{"formula": "anosovite-type Ta3N5", "xc": "r2SCAN shifted to the HSE06 gap", "refractive index at 589 nm (along a)": 3.29, "refractive index at 589 nm (along b)": 3.21, "refractive index at 589 nm (along c)": 3.11}
{"formula": "NpS2", "sg": "Fm-3m", "xc": "r2SCAN meta-GGA", "site moments (Np) [μB]": 2.96, "site moments (S) [μB]": -0.08}
{"formula": "YTa(PO4)2(SO4)", "sg": "Cc", "xc": "r2SCAN meta-GGA", "remark": "signs depend on the cell's orientation", "electrons' part of the Pockels coefficient (r11) [pm/V]": -0.61, "electrons' part of the Pockels coefficient (r33) [pm/V]": 0.76, "electrons' part of the Pockels coefficient (r21) [pm/V]": 0.63, "electrons' part of the Pockels coefficient (r23) [pm/V]": -0.12, "electrons' part of the Pockels coefficient (r42) [pm/V]": -0.13, "electrons' part of the Pockels coefficient (r13) [pm/V]": -0.69}
{"formula": "CaAgO2", "sg": "P4/mmm", "case": "on the lattice of SrAgO2", "xc": "HSE06 hybrid DFT", "lowest optical phonon at the zone centre (negative if imaginary) [cm⁻¹]": -79.02}
{"formula": "MoTeO6", "sg": "R-3", "case": "Tb at the Mo position (Tb_Mo)", "xc": "HSE06 hybrid DFT", "remark": "4f levels left out", "transition level above valence band (+3/+1) [eV]": 1.64, "transition level below conduction band (+3/+1) [eV]": 1.23}
{"formula": "Mg3LaSb3", "sg": "P6_3/mmc", "xc": "HSEsol", "formation energy [eV per atom]": -0.76}
{"formula": "MgCuYSe3", "sg": "P2_1/m", "case": "T/K = 300", "xc": "r2SCAN meta-GGA", "median free path (heat carriers) [nm]": 18, "median speed (heat carriers) [km/s]": 2.1, "median lifetime (heat carriers) [ps]": 8.2}
{"formula": "Sn3O4", "sg": "P4_2/mbc", "xc": "r2SCAN+rVV10", "magnetic moment [μB per atom]": 0.00}
{"formula": "Al3Sr3N5", "sg": "P-1", "xc": "r2SCAN meta-GGA", "electron Frohlich coupling": 1.37, "electron polaron binding [meV]": 74, "electron polaron mass [m_e]": 0.44, "hole Frohlich coupling": 4.00, "hole polaron binding [meV]": 223, "hole polaron mass [m_e]": 7.8}
{"formula": "Ti2Co2Zn", "sg": "P4/mbm", "xc": "r2SCAN meta-GGA", "mean interband ε2 from 800 to 2500 nm": 38}
{"formula": "AlTaGe", "sg": "Cmcm", "xc": "PET-OMat-S (machine-learned potential)", "formation energy [eV per atom]": -0.18}
{"formula": "CrMgB4", "sg": "I-4m2", "xc": "r2SCAN meta-GGA", "colour CIELAB (L*)": 70, "colour CIELAB (a*)": 1, "colour CIELAB (b*)": 1, "colour CIELAB (C*)": 2}